* CoIr$_{3}$Ga$_{4}$ in I4/mmm, no. 139: DFT (r2SCAN) average QTAIM atomic volume of Co 11.6 Å3, average QTAIM atomic volume of Ir 18.4 Å3, average QTAIM atomic volume of Ga 10.2 Å3
* CaCl2-type CaBr$_{2}$: r²SCAN+rVV10 average QTAIM atomic volume of Ca 13.8 Å3, average QTAIM atomic volume of Br 41.0 Å3
* Sr3Al2Sn2 in Immm: DFT (r2SCAN) average QTAIM atomic volume of Sr 22.6 Å3, average QTAIM atomic volume of Al 23.2 Å3, average QTAIM atomic volume of Sn 52.7 Å3
* Zr$_{2}$TiAu in Ama2, no. 40: DFT (r2SCAN) average QTAIM atomic volume of Zr 17.5 Å3, average QTAIM atomic volume of Ti 13.9 Å3, average QTAIM atomic volume of Au 29.2 Å3
* Ta$_{3}$FeRu$_{2}$ in Cmmm, no. 65: DFT (r2SCAN) average QTAIM atomic volume of Ta 14.0 Å3, average QTAIM atomic volume of Fe 13.3 Å3, average QTAIM atomic volume of Ru 18.4 Å3
* Li$_{5}$AgCl$_{6}$ in C2/m, no. 12: DFT (r2SCAN) average QTAIM atomic volume of Li 3.7 Å3, average QTAIM atomic volume of Ag 18.4 Å3, average QTAIM atomic volume of Cl 29.3 Å3
* MgRhGa$_{2}$ in P2$_{1}$/c, no. 14: DFT (r2SCAN) average QTAIM atomic volume of Mg 6.2 Å3, average QTAIM atomic volume of Rh 23.8 Å3, average QTAIM atomic volume of Ga 17.5 Å3
* Ti2Ni2In in P42/mnm: DFT (r2SCAN) average QTAIM atomic volume of Ti 10.4 Å3, average QTAIM atomic volume of Ni 16.2 Å3, average QTAIM atomic volume of In 20.3 Å3
* Sc5Rh4Au in P4/mmm: DFT (r2SCAN) average QTAIM atomic volume of Sc 10.3 Å3, average QTAIM atomic volume of Rh 23.4 Å3, average QTAIM atomic volume of Au 26.0 Å3
* La$_{2}$NiIrB$_{2}$N$_{2}$ in P-4m2, no. 115: DFT (r2SCAN) average QTAIM atomic volume of La 18.8 Å3, average QTAIM atomic volume of Ni 11.7 Å3, average QTAIM atomic volume of Ir 18.4 Å3, average QTAIM atomic volume of B 5.7 Å3, average QTAIM atomic volume of N 14.4 Å3
* TaPd$_{15}$Sn$_{4}$ in P4/mmm, no. 123: DFT (r2SCAN) average QTAIM atomic volume of Ta 12.8 Å3, average QTAIM atomic volume of Pd 16.1 Å3, average QTAIM atomic volume of Sn 15.7 Å3
* CaLa$_{2}$ScBi$_{4}$ in P2/m, no. 10: r²SCAN+rVV10 average QTAIM atomic volume of Ca 15.0 Å3, average QTAIM atomic volume of La 25.0 Å3, average QTAIM atomic volume of Sc 13.8 Å3, average QTAIM atomic volume of Bi 46.5 Å3